DFT results

r²SCAN predicts that Gd2ZnSi3 (P63/mmc) has a bulk modulus B0 of 90 GPa.